Calculated properties

* C15 LaRu2: DFT-r2SCAN ħω_p (intraband, unscreened) 3.17 eV, energy of the lowest plasmon mode 10.79 eV, −ε′/ε″ (633 nm) 0.55, percentage of solar radiation absorbed by an opaque slab 32 %, luminous transmittance T_lum for a 10 nm thin film 19 %, mean interband ε″ (800–2500 nm) 71
* tetragonal CrRhSnO6 (space group P42nm, tetragonal): DFT-r2SCAN magnitude of the Cr spin magnetic moment with spin-orbit coupling 1.85 Bohr magnetons, magnitude of the Rh spin magnetic moment with spin-orbit coupling 0.52 Bohr magnetons, net spin magnetisation including spin-orbit coupling 1.01 μB per formula unit